Calculated properties

[r²SCAN] iron platinum germanide (Fe2PtGe) (P4/mmm): interband part of Im ε(ω) at a photon energy of 3 eV = 13, interband part of Im ε(ω) at a photon energy of 5 eV = 9.5
[r²SCAN] La2MgCu2 intermetallic (P4/mbm): interband part of Im ε(ω) at a photon energy of 0.5 eV = 83, interband part of Im ε(ω) at a photon energy of 0.75 eV = 55, interband part of Im ε(ω) at a photon energy of 1 eV = 47, interband part of Im ε(ω) at a photon energy of 1.25 eV = 28, interband part of Im ε(ω) at a photon energy of 1.5 eV = 18, interband part of Im ε(ω) at a photon energy of 2 eV = 9.7